Simulation summary

PET-MAD-S 1.6 (machine-learned potential) predicts that AuAgCs₂S₂ (space group Pmma) has a total energy minus that of the P6̄m2 configuration in which 0% of pairs are unlike of 2.264 meV per atom.